Calculated properties

molybdenum(IV) telluride (P-6m2, hexagonal), fluorine incorporated on the tellurium sublattice (F_Te), Wyck. 2h, x/a = 1/3, y/b = 2/3, z/c = 0.08, growth limit with the lowest defect E_f by r2SCAN+rVV10 with HSE06 band edges -> formation energy with Fermi level at valence band top (charge +1) 1.19 eV, formation energy with Fermi level at valence band top (charge 0) 1.91 eV, formation energy with Fermi level at valence band top (charge -1) 3.22 eV
GeSi2As3 (C2/m, monoclinic), oxygen incorporated on the arsenic sublattice (O_As), Wyckoff position 4i (0.33, 0, 0.33), at the chemical potential limit that most favours the defect by r2SCAN+rVV10 with HSE06 band edges -> formation energy with Fermi level at valence band top (charge +1) 2.68 eV, formation energy with Fermi level at valence band top (charge -1) 3.13 eV
Ba2LaTaO6 (C2/m, monoclinic), chromium incorporated on the tantalum sublattice (Cr_Ta), in the growth regime where the defect forms most readily by r2SCAN with HSE06 band edges -> formation energy with Fermi level at valence band top (charge -1) 3.50 eV, formation energy with Fermi level at valence band top (charge -2) 6.22 eV
FeSi4P4 (P1), Si vacancy, site 1a at 0.85 0.97 0.7, in the growth that favours it most by r2SCAN with HSE06 band edges (remark: further charges may be stable) -> formation energy with Fermi level at valence band top (charge 0) 2.72 eV, formation energy with Fermi level at valence band top (charge -1) 3.98 eV, formation energy with Fermi level at valence band top (charge -2) 5.45 eV, formation energy with Fermi level at valence band top (charge -3) 7.25 eV, formation energy with Fermi level at valence band top (charge -4) 9.87 eV
RbSb2 (C2/m, monoclinic), oxygen incorporated on the antimony sublattice (O_Sb), Wyckoff position 4i (0.43, 0, 0.18), at the chemical potential limit that most favours the defect by r2SCAN+rVV10 with HSE06 band edges -> formation energy with Fermi level at valence band top (charge +1) 1.76 eV, formation energy with Fermi level at valence band top (charge 0) 1.68 eV, formation energy with Fermi level at valence band top (charge -1) 1.76 eV
ordered Mg0.25Cd0.25Zn0.5Se (I-42m, tetragonal), missing magnesium atom (V_Mg), in the growth regime where the defect forms most readily by r2SCAN+rVV10 with HSE06 band edges (remark: further charges may be stable) -> formation energy with Fermi level at valence band top (charge +2) 1.31 eV, formation energy with Fermi level at valence band top (charge 0) 2.22 eV, formation energy with Fermi level at valence band top (charge -1) 2.70 eV, formation energy with Fermi level at valence band top (charge -2) 3.91 eV
hafnium iodide (C2/c, monoclinic), lithium interstitial defect (Li_i), in the growth regime where the defect forms most readily by r2SCAN+rVV10 with HSE06 band edges (remark: further charges may be stable) -> formation energy with Fermi level at valence band top (charge +1) -1.54 eV, formation energy with Fermi level at valence band top (charge 0) 0.59 eV
magnesium thioaluminate (R-3m, rhombohedral), beryllium incorporated on the aluminum sublattice (Be_Al), in the growth regime where the defect forms most readily by r2SCAN+rVV10 with HSE06 band edges (remark: further charges may be stable) -> formation energy with Fermi level at valence band top (charge +1) 1.12 eV, formation energy with Fermi level at valence band top (charge 0) 0.68 eV, formation energy with Fermi level at valence band top (charge -1) 1.47 eV
SrCaMgSbAs (Cmc2_1, orthorhombic), lanthanum incorporated on the calcium sublattice (La_Ca), in the growth regime where the defect forms most readily by r2SCAN+rVV10 with HSE06 band edges -> formation energy with Fermi level at valence band top (charge +1) -0.46 eV, formation energy with Fermi level at valence band top (charge 0) 1.08 eV
rhombohedral silver bismuth diselenide (R-3m, rhombohedral), missing selenium atom (V_Se), in the growth regime where the defect forms most readily by r2SCAN with HSE06 band edges (remark: further charges may be stable) -> formation energy with Fermi level at valence band top (charge +2) 0.71 eV, formation energy with Fermi level at valence band top (charge +1) 1.15 eV, formation energy with Fermi level at valence band top (charge 0) 1.30 eV
MoFe2P12 (Pbcn, orthorhombic), selenium incorporated on the phosphorus sublattice (Se_P), position 8d, fractional coordinates 0.09, 0.44, 0.36, growth limit with the lowest E_form for this defect by r2SCAN with HSE06 band edges (remark: further charges may be stable) -> formation energy with Fermi level at valence band top (charge +1) 0.38 eV, formation energy with Fermi level at valence band top (charge 0) 1.00 eV
Na3BP2 (P21/c), Ni on Na's site, site 4e at 0.26 0.71 0.18, in the growth that favours it most by r2SCAN with HSE06 band edges -> formation energy with Fermi level at valence band top (charge -3) 9.51 eV
CuBSeS (Cc, monoclinic), hydrogen interstitial defect (H_i), in the growth regime where the defect forms most readily by r2SCAN with HSE06 band edges -> formation energy with Fermi level at valence band top (charge +1) 1.44 eV, formation energy with Fermi level at valence band top (charge -1) 2.83 eV
CaAg2O4 (I4_1/a, tetragonal), neodymium incorporated on the calcium sublattice (Nd_Ca), host decomposition products as atomic reservoirs by r2SCAN with HSE06 band edges (remark: further charges may be stable) -> formation energy with Fermi level at valence band top (charge +1) -2.17 eV
palladium(II) selenite (C2/m, monoclinic), interstitial palladium (Pd_i), host decomposition products as atomic reservoirs by r2SCAN+rVV10 with HSE06 band edges -> formation energy with Fermi level at valence band top (charge +2) 0.89 eV, formation energy with Fermi level at valence band top (charge +1) 0.90 eV, formation energy with Fermi level at valence band top (charge 0) 1.96 eV, formation energy with Fermi level at valence band top (charge -1) 4.45 eV
WMoS4 (Amm2), interstitial Mo, in the growth that favours it most by r2SCAN+rVV10 with HSE06 band edges -> formation energy with Fermi level at valence band top (charge -3) 9.15 eV
K2AgSb3O9 (Pn-3, cubic), missing silver atom (V_Ag), in the growth regime where the defect forms most readily by r2SCAN with HSE06 band edges (remark: further charges may be stable) -> formation energy with Fermi level at valence band top (charge 0) 0.92 eV, formation energy with Fermi level at valence band top (charge -1) 2.14 eV
YAgTe2 (P-42_1m, tetragonal), missing tellurium atom (V_Te), in the growth regime where the defect forms most readily by r2SCAN+rVV10 with HSE06 band edges -> formation energy with Fermi level at valence band top (charge +2) 1.80 eV, formation energy with Fermi level at valence band top (charge +1) 2.80 eV, formation energy with Fermi level at valence band top (charge 0) 2.90 eV
alpha-Bi2O2(SeO3), hydrogen interstitial defect (H_i), in the growth regime where the defect forms most readily by r2SCAN+rVV10 with HSE06 band edges -> formation energy with Fermi level at valence band top (charge +1) -1.32 eV, formation energy with Fermi level at valence band top (charge -1) 4.45 eV
SrCu2O2 (I41/amd), F on O's site, in the growth that favours it most by r2SCAN with HSE06 band edges -> formation energy with Fermi level at valence band top (charge +1) 1.11 eV, formation energy with Fermi level at valence band top (charge 0) 3.03 eV, formation energy with Fermi level at valence band top (charge -1) 5.13 eV
ordered Ga0.5Al1.5O3 (R-3, rhombohedral), chlorine incorporated on the oxygen sublattice (Cl_O), 18f site at (0.0, 0.31, 0.13), most favorable growth conditions for the defect by r2SCAN with HSE06 band edges -> formation energy with Fermi level at valence band top (charge +1) 0.11 eV, formation energy with Fermi level at valence band top (charge 0) 5.95 eV, formation energy with Fermi level at valence band top (charge -1) 12.47 eV
LiGeBO4 (I-4, tetragonal), missing oxygen atom (V_O), in the growth regime where the defect forms most readily by r2SCAN with HSE06 band edges (remark: further charges may be stable) -> formation energy with Fermi level at valence band top (charge +2) -3.78 eV, formation energy with Fermi level at valence band top (charge +1) -1.20 eV, formation energy with Fermi level at valence band top (charge 0) 1.65 eV
BaAl4S7 (Pmn2_1, orthorhombic), hydrogen interstitial defect (H_i), in the growth regime where the defect forms most readily by r2SCAN with HSE06 band edges -> formation energy with Fermi level at valence band top (charge +1) -0.66 eV, formation energy with Fermi level at valence band top (charge -1) 4.05 eV
delta-germanium disulphide, chromium incorporated on the germanium sublattice (Cr_Ge), in the growth regime where the defect forms most readily by r2SCAN+rVV10 with HSE06 band edges (remark: further charges may be stable) -> formation energy with Fermi level at valence band top (charge +1) 0.84 eV, formation energy with Fermi level at valence band top (charge 0) 1.42 eV, formation energy with Fermi level at valence band top (charge -1) 3.46 eV, formation energy with Fermi level at valence band top (charge -2) 6.78 eV
ordered Mg0.5Cd0.5SnAs2 (I-4, tetragonal), lithium incorporated on the magnesium sublattice (Li_Mg), in the growth regime where the defect forms most readily by r2SCAN+rVV10 with HSE06 band edges -> formation energy with Fermi level at valence band top (charge 0) 0.95 eV, formation energy with Fermi level at valence band top (charge -1) 0.97 eV
chalcopyrite magnesium germanium diphosphide, missing phosphorus atom (V_P), in the growth regime where the defect forms most readily by r2SCAN with HSE06 band edges (remark: further charges may be stable) -> formation energy with Fermi level at valence band top (charge -3) 8.52 eV
Mg2GeSiN4 (Pmn21), Al on Ge's site, in the growth that favours it most by r2SCAN with HSE06 band edges (remark: further charges may be stable) -> formation energy with Fermi level at valence band top (charge 0) 1.24 eV, formation energy with Fermi level at valence band top (charge -1) 2.28 eV
ordered PbZr0.5Ti0.5O3 (R3m, rhombohedral), missing oxygen atom (V_O), 9b lattice site, (x, y, z) = (0.17, 0.83, 0.29), growth limit where this defect forms most easily by r2SCAN with HSE06 band edges (remark: further charges may be stable) -> formation energy with Fermi level at valence band top (charge +2) -2.89 eV, formation energy with Fermi level at valence band top (charge +1) 0.07 eV, formation energy with Fermi level at valence band top (charge 0) 2.75 eV
TaRuSb (F-43m), Sb vacancy, in the growth that favours it most by r2SCAN with HSE06 band edges (remark: further charges may be stable) -> formation energy with Fermi level at valence band top (charge +1) 4.31 eV, formation energy with Fermi level at valence band top (charge 0) 5.09 eV, formation energy with Fermi level at valence band top (charge -1) 5.97 eV, formation energy with Fermi level at valence band top (charge -2) 6.99 eV
smirnite (Bi2O2(TeO3)), bismuth antisite on the tellurium site (Bi_Te), in the growth regime where the defect forms most readily by r2SCAN+rVV10 with HSE06 band edges (remark: further charges may be stable) -> formation energy with Fermi level at valence band top (charge -1) 2.33 eV
CaAl2Si2-type BaMg2As2 (P-3m1), Mg vacancy, in the growth that favours it most by r2SCAN+rVV10 with HSE06 band edges -> formation energy with Fermi level at valence band top (charge -1) 2.66 eV, formation energy with Fermi level at valence band top (charge -2) 3.35 eV
zirconium(IV) molybdate (C2/m, monoclinic), interstitial molybdenum (Mo_i), in the growth regime where the defect forms most readily by r2SCAN+rVV10 with HSE06 band edges (remark: further charges may be stable) -> formation energy with Fermi level at valence band top (charge +6) -10.65 eV, formation energy with Fermi level at valence band top (charge +5) -9.27 eV, formation energy with Fermi level at valence band top (charge +4) -7.28 eV, formation energy with Fermi level at valence band top (charge +3) -4.66 eV, formation energy with Fermi level at valence band top (charge +2) -1.77 eV